{"compound": "Mg5B6O14", "space_group": "C2/c", "method": "PBE0", "calculated least direct gap [eV]": 7.97, "density [g/cm³]": 2.82, "energy above competing phases [meV/atom]": 26}
{"compound": "BeMnO2", "space_group": "P-4m2", "system": "compare: mixture", "method": "RPBE against the same mixture", "energy in RPBE above the mixture of its competing phases [meV per atom]": 36}
{"compound": "Tl2CuScBr6", "space_group": "Fm-3m", "method": "r²SCAN", "density-of-states mass of the holes [mₑ]": 10.385, "holes' distance to the next band at their edge [eV]": 0.00, "ratio of the heavier carrier's mean mass to the lighter one's": 1.74, "mean mass of the heavier carrier [mₑ]": 2.83}
{"compound": "LuCuTe2", "space_group": "P3m1", "method": "r2SCAN+rVV10", "volume [Å³/atom]": 27}
{"compound": "In3PAsSb", "space_group": "P3m1", "system": "(11-20) facet, d_slab = 4.4 Å", "method": "PBE", "surface energy [J/m2]": 0.3}
{"compound": "La2GeI2", "space_group": "R-3m", "method": "r2SCAN+D4", "exfoliation energy [meV/Å²]": 9.2, "depth of a free layer's highest filled level below the vacuum's [eV]": 5.07, "net moment of a free layer [μB per nm²]": 0, "calculated excess of a free layer's least direct gap over its band gap [eV]": 0.00, "calculated excess of a free layer's band gap over the crystal's [eV]": 0.02}
{"compound": "ordered Al0.7In0.1Ga0.2P", "space_group": "Pm", "method": "r2SCAN+D3(BJ)-ATM", "hole mass (harmonic mean over directions) [m_e]": 0.391}
{"compound": "BePO3F", "space_group": "C2/m", "method": "HSE06", "calculated band gap [eV]": 8.3}